Formula; Space group; Case; Method; Remark; ΔE_sub [eV]
WRuNi2; I-4m2; Au substitutional on Ru, site fraction 1/8; SevenNet-0 (machine-learned potential); -; 0.86
La2RhBi4; P-4m2; Pb substituting for Bi (site 2 of 3), 1 in 16; r²SCAN; -; 0.32
Ba2MgAu; R3m; Pb substitutional on Mg, site fraction 1/7; r2SCAN+SOC; -; -0.90
Zn3S2Se; P63mc; Cd substitutional on Zn (next to 3 S and 1 Se), site fraction 1/24; GGA-PBEsol; -; 0.39
Gd3YO6; R-3; Ti substitutional on Y (site 2 of 2), site fraction 1/4; GGA-PBEsol; -; 2.23
Ti2Pd3; C2/m; In substitutional on Ti, site fraction 1/12; vdW-DF2; doubtful: it includes the strain energy of another functional's geometry; 0.29
SrAlNbO5; C2/c; Ti substitutional on Nb, site fraction 1/4; TM; doubtful: it includes the strain energy of another functional's geometry; 1.57
Y6MoO12; R-3; S substitutional on O (next to 4 Y), site fraction 1/36; r2SCAN+D3(BJ)-ATM; doubtful: it includes the strain energy of another functional's geometry; 4.62
Mg2YSi2; P2/m; As substitutional on Si, site fraction 1/12; GGA-PBEsol; -; -0.45
HfTi4C5; R-3m; Zr substituting for Hf, 1 in 4; r²SCAN; -; 0.30
BaCaCu2Si2; P-3m1; Bi substituting for Si, 1 in 8; GGA-PBEsol; doubtful; -0.32
Zr5Ir3; P63/mcm; Hf substitutional on Zr (8-fold site), site fraction 1/20; r²SCAN; -; -0.07
NbPtSi; Pnma; Ta substitutional on Nb, site fraction 1/8; vdW-DF2; -; 0.34
SnSi2Ge3; Pmm2; Ga substitutional on Sn (site 2 of 2), site fraction 1/8; DFT-LDA; -; -0.11
Sr3Ga2Sn3; P21/m; In substitutional on Sn (9-fold site), site fraction 1/12; MACE-MPA-0+D3(BJ) (machine-learned potential); -; 0.50
Sr3NiIrO6; R-3c; Al substitutional on Ni, site fraction 1/4; GGA-PBEsol; doubtful; -5.17